With r2SCAN meta-GGA, we obtain for Pd8Cu2Ge (C2/m, #12) a unit cell volume of 315.0 Å³ and a number of atoms in the cell of 22.
With r2SCAN meta-GGA, we obtain for AlGaGe2O7 (Cc, #9) a volume of the unit cell (Z = 4) of 519.3 Å³.
With rVV10, we obtain for SrI2 (R-3m, #166) a cell volume (hexagonal axes) of 405.8 Å³, a number of formula units Z of 3 and a volume per atom of 45.09 Å³.
With r²SCAN+U, we obtain for UW3O11 (Pmma, #51) a unit cell volume of 406.5 Å³ and a number of formula units Z of 2.
Calculations on rocksalt SnTe with SevenNet-l3i5 (machine-learned potential) yield a cell volume (8 atoms) of 263.7 Å³ and a volume per atom of 32.96 Å³.
Calculations on Sc4SnC2As (P-6m2) with r2SCAN meta-GGA yield a cell volume of 138.3 Å³ and a number of formula units Z of 1.
Calculations on Co2Ni (Immm, #71) with r2SCAN meta-GGA yield a volume of the unit cell of 63.84 Å³ and a number of formula units Z of 2.
With r²SCAN+rVV10, we obtain for SrSiP2 (P3m1, #156) a volume of the unit cell of 104.6 Å³, a number of formula units Z of 1 and a volume per atom of 26.14 Å³.
With MACE-MPA-0 (machine-learned potential), we obtain for MgP4O8 (P-1, #2) a unit cell volume of 190.6 Å³ and a number of atoms in the cell of 13.
Calculations on NaMgPO4 (Pnma) with r²SCAN+rVV10 yield a volume of the unit cell of 306.6 Å³ and a number of atoms in the cell of 28.
Calculations on C54 NbSi2 (Fddd, #70) with r2SCAN meta-GGA yield a conventional cell volume (Z = 8) of 352.1 Å³.
With r2SCAN meta-GGA, we obtain for NbI4 (Cc, #9) a conventional cell volume (40 atoms) of 1518 Å³.